DFT results

The Mössbauer signal from 193Ir nuclei in Co2CuIrSc4 (R-3m) was studied in r²SCAN, where its isomer shift against Ir metal (Ir) equals 2.02 mm/s.
AgCrPd6 (P4/mmm) was studied in r²SCAN, where its field gradient Vzz (Cr) equals 1.52 ×10²¹ V/m², its field gradient's asymmetry (Cr) equals 0.00, its quadrupole coupling size (Cr) equals 5.52 MHz, its highest NQR line (Cr) equals 2.76 MHz, its field gradient Vzz (Ag) equals 0.94 ×10²¹ V/m² and its field gradient's asymmetry (Ag) equals 0.00.
Within r²SCAN, BaCu2GeSn (P4/nmm) is found to have a bulk modulus of 67 GPa.
Within r²SCAN, a europium substitutional on calcium (Eu_{Ca}) (next to 5 Ca, 8 Mg and 1 Sc) in Ca3Mg4Sc (P4/mmm) (1/12 substitution) is found to have a density of states within about 0.4 eV of the Fermi level of 0.911 states/eV per atom, a spin polarisation near the Fermi level of 12.06 %, a net spin moment of the cell of 6.848 μB and a largest spin moment on one atom of 6.615 μB.
InLiSi (P63mc) (temperature: 300) was studied in r2SCAN+rVV10, where its lattice thermal conductivity along c at 300 K by the Boltzmann equation in r2SCAN equals 6.79 W/(m K).
Within r2SCAN+rVV10, GeSnSr2 (Amm2) is found to have a net magnetic moment of 0.00 μB/atom.
Within r²SCAN, Al3Co2Ru (P4/mmm) is found to have a shear modulus of 128 GPa, a Young's modulus of 312 GPa, a Poisson ratio of 0.22, a density of 6.87 g/cm³, a hydrostatic bulk modulus of 184 GPa and a universal anisotropy index of 0.13.
Within r2SCAN+U, MnO5P (C2/c) is found to have an elastic constant (C11) of 271 GPa, an elastic constant (C12) of 56.3 GPa, an elastic constant (C13) of 112 GPa, an elastic constant (C22) of 87.5 GPa, an elastic constant (C23) of 28.7 GPa and an elastic constant (C33) of 177 GPa.
Within HSE06, Al2HgSeTe3 (P1) is found to have a lattice constant a of 6.121 Å, a lattice constant b of 6.152 Å and a lattice constant c of 7.196 Å.
Within r2SCAN+U shifted to the HSE06 gap, AuFeO4 (I41md) is found to have a refractive index at long wavelengths of 3.13, an electronic permittivity of 9.78, a refractive index at 589 nm of 3.99, a birefringence at long wavelengths of 0.188, a birefringence at 589 nm of 0.065 and an onset of direct absorption at 1 per μm of 2.03 eV.
non-crystalline FeCoB (atomic ratio Fe:Co:B = 69:14:17) was studied in r²SCAN (remark: a learned potential made the glass; this method failed its lab check), where its vibrational thermal conductivity at 300 K equals 0.95 W/(m K).
amorphous Hf87Lu13 oxide was studied in r2SCAN+rVV10 (remark: a learned potential made the glass), where its harmonic heat capacity (500 K) equals 0.314 J/(g K) and its harmonic heat capacity (600 K) equals 0.324 J/(g K).